formula, symmetry, functional, result
LiCoFeO4, Cm, r2SCAN meta-GGA, unit cell volume (28 atoms) 262.6 Å³; volume per atom 9.380 Å³
In4 Mg1 Ni2, "R-3m, no. 166", r2SCAN+rVV10, unit cell volume (hexagonal axes) 428.9 Å³; number of formula units Z 3; volume per atom 20.42 Å³
Sb2 Sn1 Sr1 Zn1, "Cmc2_1, no. 36", HSE06 hybrid DFT, unit cell volume 595.0 Å³; number of formula units Z 4; volume per atom 29.75 Å³
Cd2 Hg1 Se4 Zn1, "R3m, no. 160", PET-MAD-S 1.6 (machine-learned potential), unit cell volume (hexagonal axes) 659.5 Å³; number of formula units Z 3
Mo8 Ta1, "I4/mmm, no. 139", r2SCAN meta-GGA, unit cell volume (18 atoms) 285.8 Å³
Fe2 Pt3 V3, "Immm, no. 71", r2SCAN meta-GGA, unit cell volume 223.0 Å³; number of atoms in the cell 16
Cr1 Nb10, "C2/m, no. 12", MACE-MPA-0 (machine-learned potential), unit cell volume (Z = 2) 386.8 Å³
Al1 Ga3 P3 Sb1, "Pmm2, no. 25", GFN1-xTB (tight binding), unit cell volume 188.3 Å³; number of formula units Z 1; volume per atom 23.54 Å³